DFT results

With rSCAN, we obtain for Al1 As1 Ga1 Sb1 (P3m1) a unit cell volume of 104.6 Å³ and a number of formula units Z of 1.

With vdW-DF2, we obtain for Hf1 S1 Te1 (C2/m) a unit cell volume (12 atoms) of 371.2 Å³.

Calculations on Ni2 S1 Se1 (P-4m2) with WC yield a unit cell volume of 67.68 Å³ and a number of formula units Z of 1.

Calculations on Nb2 Ni1 Os1 Sn2 (I-42d) with r²SCAN+rVV10 yield a unit cell volume (Z = 4) of 450.8 Å³.

Calculations on Au1 Zn1 Zr2 (P4/mmm) with GGA-PBEsol yield a unit cell volume (Z = 1) of 73.73 Å³.

Calculations on Ag6 As1 I3 (R-3c) with r²SCAN+D4 yield a unit cell volume (hexagonal axes, Z = 6) of 1675 Å³.

With rev-vdW-DF2, we obtain for Sc2MnCo3 (P63/mmc) a unit cell volume of 159.7 Å³, a number of atoms in the cell of 12 and a volume per atom of 13.31 Å³.

With Stillinger-Weber (force field), we obtain for Cd1 Hg1 S2 (R3m) a unit cell volume (hexagonal axes) of 599.6 Å³ and a number of formula units Z of 6.